Computed values

Crystal & Symmetry & Functional & Result \\
\hline
FeRuTe4 & P2/m, no. 10 & DFT (r2SCAN) & elastic stiffness C44 55.5 GPa; elastic stiffness C55 99.5 GPa; elastic stiffness C66 83.7 GPa; elastic stiffness C15 2.8 GPa; elastic stiffness C25 10.7 GPa; elastic stiffness C35 -10.7 GPa \\
monoclinic TiGeSi & C2/c & DFT (r2SCAN) & elastic stiffness C46 0.5 GPa \\
monoclinic LaSnF$_{7}$ & P2$_{1}$ & DFT (r2SCAN) & elastic stiffness C44 19.4 GPa; elastic stiffness C55 20.0 GPa; elastic stiffness C66 63.3 GPa; elastic stiffness C15 9.4 GPa; elastic stiffness C25 11.3 GPa; elastic stiffness C35 -5.3 GPa \\
Bi12CoO20 & I23 & r²SCAN+U and HSE06 & elastic stiffness C11 127 GPa; elastic stiffness C12 29.6 GPa; elastic stiffness C44 23.6 GPa \\